First-principles data

When 1T-VTe2 (P-3m1) is calculated with r2SCAN+rVV10 (remark: other calculations of this phase find no net moment), the total magnetic moment is 1.28 μB/formula unit.
We ran DFT (PBEsol) on CeRu4P12 (Im-3) and found that its total magnetic moment is 0.00 μB/formula unit.